DFT results

Within Stillinger-Weber (force field), Cd4ZnSeTe4 in I-4m2 is found to have a unit cell volume of 629.9 Å³ and a number of formula units Z of 2.
Within PET-MAD-S 1.6 (machine-learned potential), β-MoGe2 in I4/mmm is found to have a cell volume V of 90.14 Å³ and a number of atoms in the cell of 6.
Within DFT (PBEsol), Al3InGa2As6 in P1 is found to have a unit-cell volume of 282.9 Å³ and a number of atoms in the cell of 12.
Cd6SeTe5 in Pmm2 was studied in r2SCAN meta-GGA, where its cell volume (Z = 1) equals 409.3 Å³ and its volume per atom equals 34.11 Å³.
K3ErBi2Te6 in C2/m was studied in r2SCAN+rVV10, where its volume of the conventional unit cell equals 857.3 Å³ and its number of formula units Z equals 2.
AcMg3Sb3 in R-3 was studied in r2SCAN+rVV10, where its conventional cell volume (hexagonal axes) equals 1352 Å³, its number of formula units Z equals 6 and its volume per atom equals 32.20 Å³.
Within r2SCAN meta-GGA, TiSnO4 in I-4m2 is found to have a cell volume (Z = 2) of 151.3 Å³.
SbTiO3 in P4mm was studied in rev-vdW-DF2 (remark: not the ground state), where its unit cell volume equals 65.62 Å³ and its number of atoms in the cell equals 5.
SbFeO3 in P4mm was studied in rSCAN (remark: not the ground state), where its volume of the unit cell (5 atoms) equals 64.13 Å³.
Cu6FeGeSe8 in F-43m was studied in r2SCAN meta-GGA, where its unit cell volume (64 atoms) equals 1335 Å³.
SnPtO4 in I4_1md was studied in DFT (PBEsol), where its conventional cell volume equals 276.1 Å³, its number of atoms in the cell equals 24 and its volume per atom equals 11.50 Å³.
Within PBE+U, Bi2Co2Ga2O9 in Pbam is found to have a unit cell volume of 380.1 Å³ and a number of formula units Z of 2.
ScTaAu8 in P4/m was studied in HISS+SOC, where its cell volume V (10 atoms) equals 171.8 Å³ and its volume per atom equals 17.18 Å³.
Hf2CS2 in P-3m1 was studied in r2SCAN meta-GGA, where its conventional cell volume (5 atoms) equals 93.10 Å³.
Within r2SCAN meta-GGA, NaCrF3 perovskite in P-1 is found to have a unit cell volume of 254.2 Å³ and a number of atoms in the cell of 20.
Within PET-MAD-S 1.6 (machine-learned potential), RbLi2F3 in I4/mmm is found to have a unit cell volume of 145.7 Å³ and a number of atoms in the cell of 12.